Computed values

When tetragonal OsNCl$_3$ (P4$_2$nm) is calculated with rev-vdW-DF2, the net magnetic moment is 0.00 μB per formula unit. When trigonal W$_3$VS$_7$Se (P3m1) is calculated with optB88-vdW (remark: another spin order may be lower), the net magnetic moment is 0.75 μB per formula unit. We ran r2SCAN meta-GGA on trigonal Lu-Au-In compound LuAu$_3$In$_2$ (P$\bar{3}$m1) and found that its net magnetic moment is 0.00 μB per formula unit. When RbB2PO6 (I41/acd) is calculated with r2SCAN meta-GGA, the net magnetic moment is 0.00 μB per formula unit.